Simulation summary

With r²SCAN+rVV10, we obtain for Rb2Au2PuSe4 in C2/m a formation enthalpy of -1.1 eV atom⁻¹.
With HSE06+D3(BJ), we obtain for 1T-PtSe2 in P-3m1 (+1% uniaxial strain along [11-20]) (remark: doubtful: it relaxed to a cell whose proportions differ from the given one's by over 8%) a frequency of the lowest Γ-point optical mode (negative values denote imaginary frequencies) of 186.0 cm⁻¹.
Calculations on SbAlO3 in Cm with DSH yield a calculated direct band gap of 4.577 eV and a median optical transition energy of 8.950 eV.
With r²SCAN shifted to the HSE06 gap, we obtain for Cd3ZnO4 in Pmn21 a calculated absorption onset energy minus bandgap of 0.00 eV, a direct absorption edge (α = 10 μm⁻¹) of 1.81 eV, a coefficient of direct absorption for 589 nm light of 12 per μm and a photovoltaic efficiency limit of a 0.5 μm film from direct optical transitions of 32.9 %.
Calculations on ScMgRu4Ga2 in P4/mmm with r²SCAN yield an unscreened Drude plasma frequency ħω_p of 5.29 eV, a smallest principal value of unscreened ħω_p of 5.22 eV, an energy of the lowest-lying plasmon of 18.97 eV, a −Re(ε)/Im(ε) at a wavelength of 633 nm of 0.32, a solar energy absorption of an opaque layer of 37 % and a light transmittance τv of a 10 nm layer of 42 %.
With r²SCAN with hybrid band edges, we obtain for the Al0.9Hf0.1O1.13N0.28–gallium nitride interface (remark: a learned potential made the glass) a VBO (GaN relative to Al0.9Hf0.1O1.13N0.28) of 0.602 eV.
With r²SCAN+rVV10 with HSE06 band edges, we obtain for O on As's site in Ge2SiAs3 in C2/m (site 4i at 0.34 0 0.33) a no-phonon line energy for electron trapping by the defect in charge state 0 of 0.66 eV, a lattice relaxation energy for electron capture by the 0 charge state of 0.36 eV, an average phonon energy for electron capture in charge state 0 of 25 meV, a lower bound to the Huang-Rhys S factor for electron capture at a centre in charge state 0 of 14.6 and a classical ΔEb for nonradiative electron capture at charge 0 of 0.06 eV.
Calculations on Mo3Pd in Pm-3n with HSE06 (remark: doubtful: it includes the strain energy of another functional's geometry) yield a formation enthalpy of 0.1 eV atom⁻¹.
Calculations on Y4IrAl12 in Im-3m with r²SCAN yield an average QTAIM atomic volume of Y of 15.9 Å^3, an average QTAIM atomic volume of Ir of 37.9 Å^3 and an average QTAIM atomic volume of Al of 18.1 Å^3.
Calculations on the (331) surface of pyrochlore Y2Ti2O7 in Fd-3m with r²SCAN yield a surface energy of 1.3 J m-2.
With PBEsol, we obtain for LaMn2GeSi in I4mm (biaxially strained by +1.5% in the (001) plane) an elastic strain energy of 4.204 meV atom⁻¹ and an average in-plane stress (tensile positive) of 2.766 GPa.
Calculations on C6H4ClCu2N5 in Cc with r²SCAN+rVV10 yield a shear modulus μ of 19.6 GPa, a modulus of elasticity of 50.4 GPa, a Poisson's coefficient ν of 0.29, a crystallographic density Dx of 2.67 g cm⁻³, a bulk modulus of 26.5 GPa and an A^U of 7.0.
Calculations on La6GeSb2 in Amm2 with r²SCAN+rVV10 yield a shear modulus μ of 26.5 GPa, a modulus of elasticity of 67.7 GPa, a Poisson's coefficient ν of 0.28, a crystallographic density Dx of 6.63 g cm⁻³, a bulk modulus of 50.2 GPa and an A^U of 0.18.
Calculations on the complex formed by a N-for-O substitution and a F-for-O substitution in rhombohedral lanthanum aluminate in R-3c with r²SCAN yield a binding energy (positive if bound) for F_O^• + N_O^•••• ⇌ (F_O–N_O)^••••• of -0.56 eV, a binding energy (positive if bound) for F_O^• + N_O^••• ⇌ (F_O–N_O)^•••• of -0.41 eV, a binding energy (positive if bound) for F_O^• + N_O^× ⇌ (F_O–N_O)^• of 0.13 eV and a binding energy (positive if bound) for F_O^• + N_O′ ⇌ (F_O–N_O)^× of 0.21 eV.
With r²SCAN, we obtain for the (001) surface of Zr9O2N4 in C2/m a surface energy of 1.9 J m-2.
With LDA, we obtain for neutral antisite Ga on the Te sublattice (site 1 of 6) in In6GaTe6Se in Cm (42-atom cell, chemical potentials of the pure elements) (remark: doubtful: it includes the strain energy of another functional's geometry) a formation energy E_f of 0.7 eV.
Calculations on LiMgInBr6 in P-31c with r²SCAN+rVV10 yield a Mg quadrupolar coupling magnitude of 0.137 MHz, a highest ν_NQR(Mg) of 0.041 MHz, a main component Vzz of the EFG tensor at In of 0.38 ×10²¹ V/m², a (Vxx − Vyy)/Vzz at the In site of 0.00, an In quadrupolar coupling magnitude of 7.04 MHz and a highest ν_NQR(In) of 1.17 MHz.
Calculations on SrCa2SSe2 in Immm (biaxially strained by -2.4% in the (001) plane) with PBEsol yield a static dielectric constant ε0 of 12.
With r²SCAN with HSE06 band edges, we obtain for the Zn vacancy in RbZn4(BO3)3 in P2/c (Wyckoff site 4g, x = 0.49, y = 0.15, z = 0.12) (remark: further charges may be stable) a no-phonon line energy for electron trapping by the defect in charge state -1 of 2.29 eV, a lattice relaxation energy for electron capture by the -1 charge state of 1.24 eV, an average phonon energy for electron capture in charge state -1 of 84 meV, a lower bound to the Huang-Rhys S factor for electron capture at a centre in charge state -1 of 14.8, a classical ΔEb for nonradiative electron capture at charge -1 of 0.22 eV and an emission peak energy for radiative electron capture in charge state -1 of 1.05 eV.
With r²SCAN, we obtain for HfTiZrSn in P4mm a calculated bandgap of 0.0 eV.
With r²SCAN+rVV10, we obtain for Cu(O2)F in C2221 (600 K) a median mean free path of heat carriers of 8.8 nm, a median heat-carrier speed of 3.2 km/s and a median lifetime of the phonons responsible for heat conduction of 2.5 ps.
With r²SCAN+rVV10, we obtain for LiBe2GaSe4 in I-4 a formation enthalpy of -1.0 eV atom⁻¹.
With r²SCAN, we obtain for LaYSn in I4/mmm (remark: metallic, and in good metals electrons carry most of the heat) a bulk modulus divided by modulus of rigidity of 1.70, a longitudinal sound velocity of 4.02 km/s, a sound velocity vT (shear mode) of 2.31 km/s, a mean sound velocity vm of 2.57 km/s, a Debye characteristic temperature of 239 K and a minimal lattice thermal conductivity (k_min) of 0.47 W m-1 K-1.
Calculations on PdAg5 in Cmmm with optB88-vdW yield an electronic DOS in a window of about ±0.2 eV centered on the Fermi energy of 0.252 states/eV per atom.